Simulation summary

[DFT (PBEsol)] Ti2V3Mn (R-3m): unit cell volume (hexagonal axes, Z = 3) = 248.6 Å³
[r2SCAN+rVV10] InGa2Te3 (C2/m): volume of the conventional unit cell = 816.0 Å³, number of formula units Z = 4
[DFT (r2SCAN)] MoPt2Ag (P4/mmm): volume of the conventional unit cell = 62.70 Å³, number of formula units Z = 1, volume per atom = 15.67 Å³
[PBE+D3] monoclinic KClO3 (P21/m): conventional cell volume = 175.5 Å³, number of atoms in the cell = 10
[N12] V3Zn2 (I4/mmm): cell volume V (Z = 2) = 132.0 Å³
[DFT (PBE)] SrLuNi3Si5 (Ima2): unit-cell volume (40 atoms) = 622.0 Å³
[WC] trigonal BaSi2: conventional cell volume = 74.77 Å³, number of atoms in the cell = 3
[rVV10] C12H8Br2AgN4 (P-1): cell volume (27 atoms) = 335.8 Å³
[DFT (r2SCAN)] CsLiCdO2 (C2/m): unit cell volume (20 atoms) = 348.7 Å³, volume per atom = 17.44 Å³
[DFT (LDA)] LaP2 (Fm-3m): cell volume V = 295.0 Å³, number of atoms in the cell = 12
[DFT (r2SCAN)] Ti2Ir (I4/mmm): unit-cell volume = 91.44 Å³, number of atoms in the cell = 6
[PET-OMat-S+D3(BJ) (machine-learned potential)] CdAlInSeTe3 (P1): volume of the conventional unit cell = 219.9 Å³, number of formula units Z = 1
[r2SCAN+SOC] Y2Sc2Ge2N (I4/mmm): conventional cell volume (14 atoms) = 279.5 Å³, volume per atom = 19.97 Å³
[DFT (PBEsol)] KTlTe2 (I4/mcm): cell volume V = 536.7 Å³, number of formula units Z = 4
[DFT (r2SCAN)] GeTiO4 (Cmmm): volume of the unit cell (Z = 2) = 118.6 Å³
[PBE+U] K6ZnS4 (P63mc): cell volume = 647.8 Å³, number of atoms in the cell = 22
[DFT (r2SCAN)] In2Se (P63/mmc): cell volume V = 168.8 Å³, number of formula units Z = 2, volume per atom = 28.13 Å³
[DFT (LDA)] LaBiAl2O6 (R3): volume of the unit cell (hexagonal axes) = 317.0 Å³, number of formula units Z = 3
[optPBE-vdW] Rb2Sc2Bi2S (I4/mmm): conventional cell volume (Z = 2) = 469.9 Å³, volume per atom = 33.57 Å³
[PET-OMAD-S (machine-learned potential)] ZnAl2Se3Te (P1): unit-cell volume = 176.2 Å³, number of atoms in the cell = 7, volume per atom = 25.17 Å³
[HSE06+D3] Bi2Sb2Te3Se3 (R3m): volume of the unit cell (hexagonal axes) = 862.2 Å³, number of formula units Z = 3
[DFT (r2SCAN)] Mg4S2SeTe (P3m1): unit cell volume (8 atoms) = 207.9 Å³
[MACE-MPA-0 (machine-learned potential)] fcc Rh: cell volume = 56.59 Å³, number of atoms in the cell = 4
[r2SCAN+rVV10] Os3Si4As3 (Im-3m): unit cell volume (40 atoms) = 619.2 Å³